First-principles data

intermetallic Ca3LaZn4 (P4/mmm) / r2SCAN meta-GGA / wavelength of the dip in R(λ): 660 nm / dip reflectance: 57 %
Im-3m Cr(111) on Cmc21 ZrGeTe4(010) / r²SCAN+rVV10 (remark: this method failed a lab check: work of separation) / work of separation: 2.20 J/m²
Ga2 In1 Se1 Te2 (Cm), -1.5% equibiaxial strain in (001) / DFT-LDA / calculated band-gap energy: 0.79 eV
Ir2CuSn (Fm-3m) / r2SCAN meta-GGA / unscreened Drude plasma frequency ħω_p: 5.72 eV / lowest plasmon energy: 20.79 eV / LSPR quality factor −ε′/ε″ (λ = 633 nm): 0.05 / opaque-surface solar absorptance α_sol: 44 % / visible light transmittance of a 10 nm film: 28 % / mean imaginary dielectric constant ε₂ due to interband transitions at wavelengths of 800 to 2500 nm: 19
intermetallic Nb4WMn5 (P4/mmm) / r2SCAN meta-GGA / bulk modulus K: 246 GPa
iron nickel silicide (Fe2NiSi) (F-43m) / DFT (PBEsol) / electron-phonon coupling strength in the minority spin channel: 0.61 / minority-spin transport electron-phonon coupling constant: 0.75
scandium antimonide (Sc5Sb) (P-62m) / r2SCAN meta-GGA / Sc 3d PDOS per atom integrated over occupied states: 1.9 / mean energy of the filled scandium 3d states measured from the Fermi level: -0.93 eV / Sb 5s PDOS per atom integrated over occupied states: 1.6 / mean energy of the filled antimony 5s states measured from the Fermi level: -10.03 eV / Sb 5p PDOS per atom integrated over occupied states: 3.9 / mean energy of the filled antimony 5p states measured from the Fermi level: -3.52 eV
intermetallic LaFeCo2 (R-3m) / r2SCAN meta-GGA / plasma frequency: 2.57 eV / square root of the mean-square Fermi velocity: 2.81 ×10⁵ m/s / electrical resistivity times electron MFP: 25.3 ×10⁻¹⁶ Ω m² / ħω_p,min: 1.43 eV / largest principal plasma frequency: 2.99 eV / ρ × λ (best axis): 20.7 ×10⁻¹⁶ Ω m²